[r²SCAN] CaHf2Ir3 (P4/mmm): width of the photon-energy range with hyperbolic dispersion = 0.00 eV, average interband ε₂ between 800 and 2500 nm = 34
[r²SCAN+rVV10] La6S5 (C2/m): width of the photon-energy range with hyperbolic dispersion = 0.00 eV, average interband ε₂ between 800 and 2500 nm = 30
[r²SCAN] Ca3AgGa3 (C2/m, #12): width of the photon-energy range with hyperbolic dispersion = 0.00 eV, average interband ε₂ between 800 and 2500 nm = 30
[r²SCAN] Sc2RhGa3 (Fmmm, #69): width of the photon-energy range with hyperbolic dispersion = 0.00 eV, average interband ε₂ between 800 and 2500 nm = 30
[r²SCAN] Cu5Zn7Ga (Imm2, #44): width of the photon-energy range with hyperbolic dispersion = 0.00 eV, average interband ε₂ between 800 and 2500 nm = 82
[r²SCAN] SrMg9Ga3 (C2/m, #12): width of the photon-energy range with hyperbolic dispersion = 0.00 eV, average interband ε₂ between 800 and 2500 nm = 65
[r²SCAN] Y2AgGa3 (P63/mmc, #194): width of the photon-energy range with hyperbolic dispersion = 0.00 eV, average interband ε₂ between 800 and 2500 nm = 34
[r²SCAN] Ba3Ag2In9 (Immm, #71): width of the photon-energy range with hyperbolic dispersion = 0.00 eV, average interband ε₂ between 800 and 2500 nm = 42
[r²SCAN] MgCuGa (Imma, #74): width of the photon-energy range with hyperbolic dispersion = 0.00 eV, average interband ε₂ between 800 and 2500 nm = 59
[r²SCAN+rVV10] Ba2AuGa (R3m): width of the photon-energy range with hyperbolic dispersion = 0.00 eV, average interband ε₂ between 800 and 2500 nm = 31
[r²SCAN] SrNi5B2 (Immm, #71): width of the photon-energy range with hyperbolic dispersion = 0.00 eV, average interband ε₂ between 800 and 2500 nm = 35
[r²SCAN] Y6Pd5Au (Immm): width of the photon-energy range with hyperbolic dispersion = 0.00 eV, average interband ε₂ between 800 and 2500 nm = 7.0
[r²SCAN] Nb12Zn3Sn (Pmmm, #47): width of the photon-energy range with hyperbolic dispersion = 0.00 eV, average interband ε₂ between 800 and 2500 nm = 56
[r²SCAN] Sc5Zr4N10 (C2/m): width of the photon-energy range with hyperbolic dispersion = 0.00 eV, average interband ε₂ between 800 and 2500 nm = 3.5
[r²SCAN] SrAg2AuIn (Imm2): width of the photon-energy range with hyperbolic dispersion = 0.00 eV, average interband ε₂ between 800 and 2500 nm = 39
[r²SCAN] Mn2TaGe (I4/mmm, #139): width of the photon-energy range with hyperbolic dispersion = 0.00 eV, average interband ε₂ between 800 and 2500 nm = 43
[r²SCAN+rVV10] Bi2AsSe (R-3m, #166): width of the photon-energy range with hyperbolic dispersion = 0.00 eV, average interband ε₂ between 800 and 2500 nm = 46
[r²SCAN] CaMgGa (Pnma, #62): width of the photon-energy range with hyperbolic dispersion = 0.00 eV, average interband ε₂ between 800 and 2500 nm = 30
[r²SCAN] LaPd9Cu3 (C2/m, #12): width of the photon-energy range with hyperbolic dispersion = 0.00 eV, average interband ε₂ between 800 and 2500 nm = 40
[r²SCAN] PtAl2 (Pnma): width of the photon-energy range with hyperbolic dispersion = 0.00 eV, average interband ε₂ between 800 and 2500 nm = 27
[r²SCAN] HfZrTi2P2 (I4mm, #107): width of the photon-energy range with hyperbolic dispersion = 0.00 eV, average interband ε₂ between 800 and 2500 nm = 32
[r²SCAN] Ga7Sn (I4/mmm, #139): width of the photon-energy range with hyperbolic dispersion = 0.00 eV, average interband ε₂ between 800 and 2500 nm = 57
[r²SCAN] Mg3Al (Imm2): width of the photon-energy range with hyperbolic dispersion = 0.00 eV, average interband ε₂ between 800 and 2500 nm = 79
[r²SCAN] Ca2Au7Al3 (P2/m, #10): width of the photon-energy range with hyperbolic dispersion = 0.00 eV, average interband ε₂ between 800 and 2500 nm = 43